DFT results

crystal	symmetry	method	result
disodium telluride	P63/mmc	DFT (LDA)	conventional cell volume (Z = 2) 153.5 Å³
Mn3Cl8	C2/m	r²SCAN+U	conventional cell volume 503.6 Å³; number of formula units Z 2
Cs2MgSn3O8	R-3m	DFT-r2SCAN	conventional cell volume (hexagonal axes) 730.8 Å³; number of formula units Z 3
barium titanium selenide	P4mm	DFT-HSE06	conventional cell volume 129.0 Å³; number of formula units Z 1; volume per atom 25.80 Å³
wurtzite GeC	P63mc	PET-OMAD-S (machine-learned potential)	conventional cell volume (Z = 2) 47.58 Å³; volume per atom 11.89 Å³
ScNiSn	P-62m	r²SCAN+rVV10	conventional cell volume (Z = 3) 156.4 Å³; volume per atom 17.38 Å³
Nb36Ga17C18P	P-6m2	DFT-r2SCAN	conventional cell volume 1037 Å³; number of formula units Z 1
Hf5ZrO2	C2	DFT-r2SCAN	conventional cell volume 274.5 Å³; number of atoms in the cell 16; volume per atom 17.15 Å³
K3Ir2H9	P63/mmc	DFT-r2SCAN	conventional cell volume 404.9 Å³; number of atoms in the cell 28
NiSbTe	Pmn21	DFT-PBEsol	conventional cell volume (Z = 2) 128.0 Å³
AgGa2BiTe2	I-4m2	DFT-PBEsol	conventional cell volume 367.4 Å³; number of atoms in the cell 12; volume per atom 30.62 Å³
CoAuGe2	Pmn21	DFT-PBE	conventional cell volume (8 atoms) 128.4 Å³
Cd7Se3Te4	R3m	DFT-PBEsol	conventional cell volume (hexagonal axes) 1330 Å³; number of atoms in the cell 42
Ga2AlPTe3	Cm	PET-OMAD-S (machine-learned potential)	conventional cell volume 379.0 Å³; number of atoms in the cell 14
Co16Ni8Au3	P-3m1	DFT-r2SCAN	conventional cell volume (27 atoms) 312.9 Å³; volume per atom 11.59 Å³
Ag2HgSnSTe3	Cm	DFT-r2SCAN	conventional cell volume 501.3 Å³; number of formula units Z 2